Eu2LuNbO6 (space group P21/c) | r2SCAN+U | bandwidth of the spin-wave dispersion 0.62 meV
Ti<sub>2</sub>Te<sub>3</sub> (space group R-3, rhombohedral) | DFT-r2SCAN | bandwidth of the spin-wave dispersion 205 meV